## Y₅PTe₄ (space group I4/mmm, #139)
r2SCAN+rVV10 results
unscreened Drude plasma frequency ħω_p: 3.75 eV
minimum unscreened plasma energy over polarizations: 1.47 eV
lowest plasmon excitation energy: 1.89 eV
width Δ(ħω) of the transparency band above the plasmon: 0.00 eV
opaque-surface solar absorptance α_sol: 56 %
visible light transmission (VLT) through a 10 nm film: 61 %

## Ir₂Si₃ (space group P6₃/mmc, #194)
OFR2 results
near-Fermi-level density of states (DOS, window half-width ≈ 0.2 eV): 0.307 states/eV per atom

## wurtzite AlN
BLYP results
elastic stiffness constant C33: 364 GPa
elastic stiffness constant C44: 117 GPa
elastic stiffness constant C66: 131 GPa
observed: C33 = 390 GPa, C44 = 118 GPa (hexagonal, single crystal, 298 K), C66 = 131 GPa (single crystal, ultrasonic pulse-echo)

## CrSbF4 (space group Pmn21)
r2SCAN+U shifted to the HSE06 gap results
calculated E_onset − E_g: 0.45 eV
direct absorption onset at α = 10 μm⁻¹: 2.19 eV
direct optical absorption coefficient α at λ = 589 nm: 0.00 per μm
theoretical maximum power conversion efficiency of a 0.5 μm thick solar cell from direct absorption: 14.5 %

## MoSr₃O₆ (space group P2₁/c, #14), V_O
DD-RSH-CAM results
remark: further charges may be stable; From another starting structure this defect rearranged the whole cell, so a lower form exists, its energies are upper limits, and its levels may be wrong
ε(2+/+) − E_v: 3.65 eV
E_c − ε(2+/+): 1.29 eV

## Cr₂MoB₄ (space group Immm, #71)
r2SCAN results
shear elastic modulus: 215 GPa
Young's modulus: 502 GPa

## PtSeSO₈ (space group Cm, #8), (010) biaxial strain, ε = +0.8%
HSE06+BSE results
E_opt (first bright exciton): 2.845 eV

## Cu₃K₃P₂ (space group R3̄m, #166)
PET-OMat-S+D3(BJ) (machine-learned potential) results
lowest zone-center optical phonon frequency (negative if imaginary): 88.69 cm⁻¹